DFT results

| compound | symmetry | case | theory | remark | result |
|---|---|---|---|---|---|
| B<sub>4</sub>PAsSb<sub>2</sub> | #25 | Te<sub>As</sub>, 1 of 8 replaced | r²SCAN+D3(BJ)+SOC | doubtful: it includes the strain energy of another functional's geometry | substitution energy 1.94 eV |
| (0001)-oriented LaHf<sub>2</sub>N<sub>3</sub> surface | #164 | - | r²SCAN | - | work function 3.11 eV |
| CdBi<sub>2</sub>Te<sub>2</sub>Se<sub>2</sub> | #5 | - | GGA-PBEsol | - | lowest optical phonon at the zone centre (negative if imaginary) 33.36 cm⁻¹ |
| LuNiSi<sub>3</sub> | #65 | - | MS2 | - | lattice constant a 3.863 Å; lattice constant b 20.706 Å; lattice constant c 3.865 Å |
| TiNi<sub>3</sub> | #11 | - | PET-OMat-S (machine-learned potential) | - | lowest optical phonon at the zone centre (negative if imaginary) 101.5 cm⁻¹ |
| Pd12P5 | I4/m | - | r²SCAN | - | resistivity times mean free path along worst axis 20.5 ×10⁻¹⁶ Ω m² |
| La<sub>12</sub>AgIn<sub>3</sub> | #123 | - | r²SCAN | - | states at the Fermi level 1.16 per eV per atom |
| Cu3CoS4 | I-42m | - | r²SCAN | - | site moments (Co) 1.85 μB |
| Hf<sub>4</sub>Mn<sub>2</sub>Fe<sub>3</sub>Co<sub>3</sub> | #166 | - | r²SCAN | - | calculated band gap 0.00 eV |
| TaRhPtPd | #119 | - | HSE | - | calculated band gap 0.00 eV |
| RbBS2 | R-3c | - | Boltzmann equation in r²SCAN | - | mean width of the phonons, as a share of their frequency, at 300 K by the Boltzmann equation in r2SCAN 18.86 % |
| CrTiF6 | C2/m | - | HSE | - | electronic permittivity 2.47; refractive index 1.57; birefringence 0.044; reflectance below the gap 0.049; electronic polarisability 8.27 Å³ per formula unit |
| (110)-oriented Sr<sub>2</sub>Ge<sub>3</sub>O<sub>8</sub> surface | #12 | O termination above O and SrGe | r²SCAN | - | surface energy 0.60 J/m2 |
| Mg<sub>3</sub>Au<sub>3</sub>Zn<sub>2</sub> | #71 | - | r²SCAN | - | electrons per atom (filled shells, Au 5d) 9.8; band centre from the Fermi level (filled shells, Au 5d) -5.21 eV; electrons per atom (filled shells, Zn 3d) 10; band centre from the Fermi level (filled shells, Zn 3d) -7.88 eV |
| La<sub>5</sub>InGa<sub>4</sub> | #123 | - | r²SCAN | - | plasma frequency 3.32 eV; rms Fermi velocity 4.96 ×10⁵ m/s; resistivity times mean free path 28.7 ×10⁻¹⁶ Ω m²; lowest plasma frequency 2.94 eV; highest plasma frequency 3.49 eV; resistivity times mean free path along best axis 24.9 ×10⁻¹⁶ Ω m² |
| TiRuAl<sub>2</sub> | #187 | - | GGA-PBEsol | - | density of states within about 0.2 eV of the Fermi level 0.620 states/eV per atom; mean Fermi velocity 3.271 10⁵ m/s; shear modulus (Hill average) 85.98 GPa; Young's modulus (Hill average) 215.9 GPa; elastic constant C11 231.6 GPa; elastic constant C12 97.39 GPa |
| CuHgSeCl | #55 | - | r²SCAN | - | nearest neighbours (Cu–Cl) 2.23 Å; nearest neighbours (Cu–Se) 2.35 Å; nearest neighbours (Hg–Se) 2.53 Å |
| Ta2WGeSi5 | C2 | - | GGA-PBEsol | - | lowest optical phonon at the zone centre (negative if imaginary) 116.3 cm⁻¹; electron-phonon coupling constant λ 0.285; electrons' mean free path at 300 K 10.06 nm |
| K<sub>3</sub>CaPu<sub>2</sub>O<sub>9</sub> | #164 | - | HSE | - | calculated band gap 2.34 eV |
| ZnYAl4 | Immm | - | SG4 | - | density of states within about 0.2 eV of the Fermi level 0.346 states/eV per atom |
| Ca<sub>2</sub>Bi<sub>10</sub>O<sub>17</sub> | #1 | - | r²SCAN | signs depend on the cell's orientation | second-harmonic coefficient (d33) -1.99 pm/V; second-harmonic coefficient (d22) 1.98 pm/V; second-harmonic coefficient (d32) -1.84 pm/V; second-harmonic coefficient (d12) 1.66 pm/V; second-harmonic coefficient (d11) -1.43 pm/V; second-harmonic coefficient (d16) 1.06 pm/V |
| AgNTi<sub>2</sub>Zr | P4/mmm, No. 123 | - | r²SCAN | - | absorption of a small sphere in water (400 to 700 nm) 16 μm²/μm³; absorption of a small sphere in water (700 to 1350 nm) 4.7 μm²/μm³ |
| NaSr<sub>3</sub>Y(PO<sub>4</sub>)<sub>3</sub>F | #147 | - | r²SCAN | - | field gradient Vzz (Na) -1.20 ×10²¹ V/m²; field gradient's asymmetry (Na) 0.00; quadrupole coupling size (Na) 3.01 MHz; highest NQR line (Na) 1.51 MHz; field gradient Vzz (Sr) 5.04 ×10²¹ V/m²; field gradient's asymmetry (Sr) 0.41 |
| Pd2Se | C2/c | - | r²SCAN | - | resistivity times mean free path along worst axis 14.3 ×10⁻¹⁶ Ω m² |
| CaPt<sub>2</sub>In | #194 | - | r²SCAN | - | unscreened plasma energy of free electrons 5.01 eV; least unscreened plasma energy over polarisations 4.18 eV; lowest plasmon 11.35 eV; plasmonic quality −ε1/ε2 at 633 nm 0.41; sunlight absorbed by an opaque piece 35 %; daylight through a 10 nm film 34 % |
| α-AgGaO2 | R-3m | W substituting for Ga, 1 in 7 | r²SCAN | doubtful: the moment doesn't fit the electron count, so bands are partly filled on this k-mesh | net spin moment of the cell 2.344 μB; largest spin moment on one atom 1.715 μB |
| 1T-HfS<sub>2</sub> | #164 | P<sub>S</sub> | DD-RSH-CAM | - | transition level above valence band (0/-1) 0.73 eV; transition level below conduction band (0/-1) 1.38 eV |
| MnHfO3 | R-3 | - | r²SCAN+U | - | log moment slope with log volume 0.10; hydrostatic bulk modulus 156 GPa |
| HgAsP | #160 | - | MACE-MPA-0 (machine-learned potential) | doubtful: it relaxed to a cell whose proportions differ from the given one's by over 8% | lowest optical phonon at the zone centre (negative if imaginary) 20.86 cm⁻¹ |
| Ag<sub>3</sub>Au<sub>3</sub>In<sub>2</sub> | #47 | - | r²SCAN | - | permittivity at 633 nm (ε1) -20; permittivity at 633 nm (ε2) 12 |
| LaRh<sub>2</sub>GaGe | #107 | - | r²SCAN | - | states at the Fermi level per eV per atom of its element (La 5d) 0.87; states at the Fermi level per eV per atom of its element (La 4f) 0.079; states at the Fermi level per eV per atom of its element (Rh 4d) 0.36; states at the Fermi level per eV per atom of its element (Ga 4s) 0.040; states at the Fermi level per eV per atom of its element (Ga 4p) 0.30; states at the Fermi level per eV per atom of its element (Ge 4s) 0.029 |
| Sc<sub>2</sub>Hf<sub>5</sub>Zr<sub>4</sub> | #12 | - | r²SCAN | - | calculated band gap with spin-orbit coupling 0.00 eV |